| compound | space group | functional | result |
|---|---|---|---|
| Zr2InN | R3m | MACE-MPA-0 (machine-learned potential) | unit cell volume (hexagonal axes, 12 atoms) 210.2 Å³; volume per atom 17.52 Å³ |
| CrB-type PrNi | - | HSE06 hybrid DFT | unit cell volume (8 atoms) 178.2 Å³ |
| PbSe | Pm-3m | HSE06 hybrid DFT | unit cell volume 52.74 Å³; number of atoms in the cell 2 |
| cubic lithium sulfide | - | optB86b-vdW | unit cell volume 183.1 Å³; number of atoms in the cell 12 |